Simulation summary

Calculations on monoclinic Ga3Sr2Si4 (space group C2/m) with r²SCAN yield a unit cell volume of 823.7 Å³, a number of atoms in the cell of 36 and a volume per atom of 22.88 Å³.